compound; theory; heat capacity at constant volume (50 K) [J/(mol K)]; heat capacity at constant volume (100 K) [J/(mol K)]; heat capacity at constant volume (200 K) [J/(mol K)]; heat capacity at constant volume (298 K) [J/(mol K)]; heat capacity at constant volume (600 K) [J/(mol K)]; heat capacity at constant volume (1000 K) [J/(mol K)]
In2Li3Na3F12 garnet; r2SCAN; 86; 214; 358; 420; 476; 490